Calculated properties

formula & symmetry & functional & remark & mean first-shell distance ⟨R⟩ for the Ga site [angstrom] \\
\hline
Ga₄N₃P & Amm2, orthorhombic & r²SCAN & doubtful: the result may have an error that comes from the set-up or the analysis & 2.046 \\